r2SCAN with the gap of HSE06, with independent particles run on CaLaAgSeS2 (Pnma, orthorhombic), gap: HSE06, wavelength: 248, period: 100, width: 27, height: 150 finished: thin-film refractive index (n) at λ = 248 nm = 2.80, k_film(248 nm) = 1.55
r2SCAN+U with the gap of VASP's G0W0 from r2SCAN, with independent particles run on inverse spinel NiFe2O4 (Imma, orthorhombic), gap: G0W0, wavelength: 248, period: 100, width: 30, height: 150 finished: thin-film refractive index (n) at λ = 248 nm = 2.09, k_film(248 nm) = 1.23